{"formula": "Ag3 Ru1 Si4 Yb2", "sg": "C222", "xc": "r2SCAN-L", "unit cell volume (20 atoms) [Å³]": 364.7}
{"formula": "Ge1 In2 Te1", "sg": "I-42d", "xc": "GGA-PBEsol", "conventional cell volume [Å³]": 516.2, "number of formula units Z": 4}